Computed values

When CsAu₃Se₂ (P-3m1) is calculated with r2SCAN+rVV10, the highest phonon frequency is 247 cm-1, the highest longitudinal phonon frequency at gamma is 245 cm-1, the mean phonon frequency is 98 cm-1, the Debye temperature of the mean phonon frequency is 188 K, the widest phonon gap is 96 cm-1 and the zero point energy is 18.2 meV/atom.